Crystal, Symmetry, System, Method, Remark, Result, experimental value
W2CrSi2C5, P3m1, on the lattice of W2HfSi2C5, PBEsol, -, net magnetic moment μ 0.14 μ_B/atom, -
orthorhombic-I ZrO2, Pbca, -, r2SCAN+rVV10, -, ρ 6.08 g/cm³; formation energy ΔEcp relative to the most competing phases 7 meV atom⁻¹; cohesive energy Ec 7.69 eV atom⁻¹, "ZrO2 (monoclinic, P21/c): density = 5.83 g/cm³ (theoretical density); ZrO2 (phase not stated): cohesive energy = 7.573 eV per atom (heats of formation)"
Al5O3N3, Pmm2, -, HSE06, -, calculated minimum direct energy gap 5.18 eV, -
Sc5Ge3, Fmmm, -, LDA, -, density of states N(E) averaged over approximately EF ± 0.4 eV 1.078 states/eV per atom, -
Na4Sr2GeP4, Cc, -, r2SCAN+rVV10, -, effective mass of holes at 12° to the ab-plane normal 0.45 m_e; valence-band hole effective mass at an angle of 12° to a 1.8 m_e; mh* along b 2.1 m_e, -
Ca2LaTaO6, R-3, "+1.6% biaxial strain in the (0001) plane, other dimensions held", PBEsol, without LO-TO splitting, highest optical phonon frequency at Γ 726 cm^-1, -
IrO3, R-3c, "(11-20) slab, 9.6 Å film", r2SCAN+D3(BJ)-ATM, -, workfunction 6.74 eV, -
Mg2Hf3Pt3, P63/mcm, -, r²SCAN, -, intensity reflection coefficient at 450 nm 50 %; intensity reflection coefficient at 550 nm 57 %; intensity reflection coefficient at 633 nm 60 %; intensity reflection coefficient at 650 nm 60 %, -